{"compound": "Mg2NiCu", "space_group": "P4/mmm", "method": "PET-OMat-S (machine-learned potential)", "lowest optical phonon at the zone centre (negative if imaginary) [cm⁻¹]": 122.7}
{"compound": "Hg2CdS3", "space_group": "C2", "method": "r2SCAN meta-GGA", "shear modulus [GPa]": 14, "Young's modulus [GPa]": 35}
{"compound": "CaLa4Te5", "space_group": "I4/mmm", "method": "PET-MAD-S 1.6 (machine-learned potential)", "volume [Å³ per atom]": 33}
{"compound": "α-Ga(001)/tetragonal Hf3Si2(100) junction", "method": "r2SCAN+rVV10", "work of separation [J/m²]": 3.27, "shortest distance across [Å]": 2.48, "contact potential [eV]": 0.842}
{"compound": "α-Si3N4", "system": "silicon-site antimony (Sb_Si), site 6c at 0.08 0.51 0, in the growth that favours it most", "method": "r2SCAN with HSE06 band edges", "formation energy with Fermi level at valence band top (charge +1) [eV]": 1.92, "formation energy with Fermi level at valence band top (charge 0) [eV]": 5.43, "formation energy with Fermi level at valence band top (charge -1) [eV]": 8.17, "formation energy with Fermi level at valence band top (charge -2) [eV]": 13.64, "formation energy with Fermi level at valence band top (charge -3) [eV]": 19.63}
{"compound": "HfAuIn", "space_group": "F-43m", "system": "holes", "method": "r2SCAN with spin–orbit coupling", "remark": "The undoped crystal's own electrons and holes change the coefficient by 10 μV/K or more up to 10¹⁹ per cm³ at 600 K and up to 10²⁰ at 900 K, and the second set's often at heavier doping and lower temperature too. Those values, of which some even have their sign reversed, hang on the gap, and on giving electrons and holes the same relaxation time. HSE06 gives these bands a gap of 0.51 eV", "Seebeck coefficient at 300 K (doping 1e+18 per cm³) [μV/K]": 578, "Seebeck coefficient at 300 K (doping 1e+19 per cm³) [μV/K]": 381, "Seebeck coefficient at 300 K (doping 1e+20 per cm³) [μV/K]": 190, "Seebeck coefficient at 300 K (doping 1e+21 per cm³) [μV/K]": 52}
{"compound": "(010)-oriented SnSiO3 surface", "space_group": "P2/c", "system": "outermost layer Sn2O2 (out of Sn2O6), subsurface 4 O (out of Sn2O6) and 2 Si, from the bulk band edges", "method": "HSE06 hybrid DFT", "surface electron affinity [eV]": 2.8}
{"compound": "(0001)-oriented YMgCu2 surface", "space_group": "P63/mmc", "system": "outermost layer Y, subsurface Cu and, on the other side, outermost layer Cu, subsurface Mg", "method": "r2SCAN meta-GGA", "mean surface energy [J/m²]": 1.23, "mean tensile surface stress averaged over directions [N/m]": 1.4}
{"compound": "AgCd2GaO4", "space_group": "Pmn21", "method": "r2SCAN+D4", "remark": "doubtful", "hole mass (harmonic mean over directions) [m_e]": 3.248}
{"compound": "V3Mo2Ru", "space_group": "P4/mmm", "method": "r2SCAN meta-GGA", "absorption of a small sphere in water (400 to 700 nm) [μm²/μm³]": 8.7, "absorption of a small sphere in water (700 to 1350 nm) [μm²/μm³]": 3.5}
{"compound": "Er2CrS4", "space_group": "Pca21", "method": "r2SCAN meta-GGA", "formation energy [eV per atom]": -1.9}
{"compound": "Sc4Rh2ZnGa", "space_group": "R-3m", "method": "r2SCAN meta-GGA", "absorption of a small sphere in water (400 to 700 nm) [μm²/μm³]": 18, "absorption of a small sphere in water (700 to 1350 nm) [μm²/μm³]": 9.5}
{"compound": "VZr3Ti2N6", "space_group": "P-3m1", "method": "HSE06 hybrid DFT", "density of states within about 0.4 eV of the Fermi level [states/eV per atom]": 0.365}
{"compound": "fcc Al(110) contact to cubic Tl2PtCl6(110)", "method": "r2SCAN+rVV10 with HSE06 band edges", "remark": "this method failed a lab check: a barrier's change between two metals on one substrate", "electron barrier [eV]": 0.270, "hole barrier [eV]": 2.29}
{"compound": "Rb2KF6", "space_group": "Pm", "method": "r2SCAN meta-GGA", "formation energy [eV per atom]": -2.0}
{"compound": "MnSn3Br8", "space_group": "R-3m", "method": "r2SCAN+U+rVV10", "energy above hull [meV/atom]": 49, "density [g/cm³]": 4.48, "formation energy with spin-orbit coupling [eV/atom]": -0.880}